Simulation summary

When tetragonal Al2Pt5Y (space group I4/mmm) is calculated with PBEsol + spin-orbit coupling, the superconducting Tc (mu* = 0.10) is 0.00 K and the superconducting Tc (mu* = 0.16) is 0.00 K.

We ran r2SCAN + spin-orbit coupling on monoclinic TiK2OS2 (space group C2/c) and found that its SOC-induced valence-band spin splitting is 0.00 meV, its valence-band linear Rashba/Dresselhaus spin-splitting coefficient is 0.00 eV Å, its spin splitting of the conduction band is 0.00 meV and its coefficient α of the linear-in-k spin splitting in the conduction band is 0.00 eV Å.

We ran r2SCAN+U on trigonal CoZnSrF6 (space group P-31c) (at T = 300 K) and found that its a-axis κ_ph within one 100 nm crystallite is 2.9 W/(m·K), its lattice thermal conductivity κ_L of an individual 100 nm crystallite along the b axis is 2.9 W/(m·K) and its c-axis lattice thermal conductivity of a single 100 nm grain is 2.3 W/(m·K).

We ran r2SCAN + spin-orbit coupling on valence-band holes in monoclinic ordered CuIn0.5Al0.5SeS (space group C2) (remark: The undoped crystal's own electrons and holes change the coefficient by 10 μV/K or more up to 10¹⁸ per cm³ at 900 K, and the second set's often at heavier doping and lower temperature too. Those values hang on the gap, and on giving electrons and holes the same relaxation time. r2SCAN usually makes a gap too narrow. HSE06 gives these bands a gap of 1.71 eV) and found that its S (600 K, doping 1e+18 cm⁻³) is 742 μV K⁻¹, its S (600 K, doping 1e+19 cm⁻³) is 544 μV K⁻¹, its S (600 K, doping 1e+20 cm⁻³) is 348 μV K⁻¹ and its S (600 K, doping 1e+21 cm⁻³) is 167 μV K⁻¹.

When trigonal InZn2N (space group P3m1) is calculated with r2SCAN meta-GGA, the magnetic moment is 0.00 μ_B/atom.

When monoclinic Rb2Ge3Br8 (space group C2/m) is calculated with HSE06 hybrid DFT, the calculated smallest direct band-gap energy E_g,dir is 3.54 eV and the calculated band gap including spin-orbit coupling is 3.39 eV.

We ran r2SCAN with HSE06 band edges on a fluorine-for-oxygen substitution in rhombohedral Cd2HgO3 (space group R-3m) (Wyckoff 3b, (x, y, z) = (0, 0, 0.5)) (remark: further charges may be stable) and found that its transition level ε(0/+1) measured from the VBM is 1.30 eV and its transition level ε(0/+1) measured down from the CBM is 0.02 eV.

We ran WC on NaInS2 (space group R3m) and found that its calculated smallest direct gap is 1.825 eV.

We ran r2SCAN+U on tetragonal Fe2CoBa2O7 (space group P-421m) and found that its maximum magnetic moment on an individual atom is 3.58 μ_B, its saturation magnetic polarisation J_s is 0.30 T and its energy change from FM to the most stable non-FM ordering is -274 meV per magnetic atom.

We ran HSE06 hybrid DFT on trigonal VAlLiF6 (space group P-31c) and found that its calculated smallest direct band-gap energy E_g,dir is 4.79 eV.

When monoclinic Ti6C2ON3 (space group C2/m) is calculated with r2SCAN meta-GGA, the wavelength at the reflectance minimum is 460 nm and the reflectivity at the dip wavelength is 21 %.

We ran a model fitted to full electron-phonon transport (PBEsol, on bands fitted to HSE06's, with spin-orbit coupling) on RhSbS (space group P213) (remark: not converged) and found that its maximum p-type power factor (direction-averaged, from a model fitted to full matrix elements) is 49 μW/(cm K²).

When tetragonal MgYLa2C (space group P4/mmm) is calculated with r2SCAN meta-GGA, the electric field gradient V_zz at Mg is 1.18 ×10²¹ V/m², the Mg quadrupolar asymmetry parameter η_Q is 0.00, the Mg quadrupolar coupling magnitude is 5.66 MHz, the highest NQR transition frequency for Mg is 1.70 MHz, the electric field gradient V_zz at C is -0.20 ×10²¹ V/m² and the C quadrupolar asymmetry parameter η_Q is 0.00.

When Ge5S2Se3 (space group R-3m) is calculated with r2SCAN meta-GGA, the calculated density is 5.216 g/cm3, the average nearest-neighbour interatomic distance is 2.758 Å, the lattice parameter a is 3.912 Å, the cell parameter along the c axis is 47.87 Å and the mean bond length between the Ge site and its 6 nearest neighbours is 2.766 Å.

We ran PBEsol+DMFT on cubic Co4VHf (space group F-43m) and found that its largest long-lived d-shell local moment in the paramagnetic state is 0.767 μ_B and its highest instantaneous on-site magnetic moment of the d electrons is 2.103 μ_B.

We ran r2SCAN+rVV10 with HSE06 band edges on a tin-for-indium substitution in rhombohedral In4CdAs4S (space group R3m) (Wyckoff site 3a, (x, y, z) = (0, 0, 0.6), atomic chemical potentials minimizing the defect formation energy) (remark: Its formation energy is below zero at every Fermi level, so either the crystal takes up this defect in bulk, or a competing phase that would limit it isn't listed) and found that its defect formation energy at the valence band maximum (q = +1) is -0.67 eV and its defect formation energy at the valence band maximum (q = 0) is -0.20 eV.